First-principles data

DFT (r2SCAN) predicts that La3NiIr2Sn3 (P-62m, #189) has an energy of formation of -0.80 eV per atom. r2SCAN+rVV10 gives amorphous 83.2HfO2-8.1Al2O3-8.6ZrO2 (mol%) (remark: a learned potential made the glass) a harmonic heat capacity (500 K) of 0.359 J/(g K) and a harmonic heat capacity (600 K) of 0.372 J/(g K). hybrid DFT (HSE06) gives BaBi2Al2O7 (R32, #155) ((0001) in-plane biaxial strain of +1.5%) a calculated band gap of 4.68 eV. DFT (r2SCAN) gives Tl2PuF6 (P42/mnm, #136) a magnetisation of 0.23 T. DFT (r2SCAN) predicts that BaSrPb (Pnma) has a calculated band gap of 0.32 eV. DFT (r2SCAN) predicts that HfFePd6 (P4/mmm) has a calculated band gap of 0.00 eV. hybrid DFT (HSE06) predicts that a (001) slab of PtPd3Ag2 (~8 Å thick, indexed on the ordered crystal's axes, outermost Ag replaced by Cd) has a calculated band gap of 0.00 eV. DFT (r2SCAN) gives ZnIn2GeN4 (I-42m, #121) (remark: signs depend on the cell's orientation) a piezoelectric stress coefficient (e14) of -0.64 C/m² and a piezoelectric stress coefficient (e36) of -0.37 C/m².